rev-vdW-DF2 gives CrPTe3 (C2/m) (-1% biaxial strain in the (001) plane) a longest center-to-vertex distance in the Cr coordination polyhedron of 2.707 Å and a strain component in the direction normal to (001) of 0.928 %.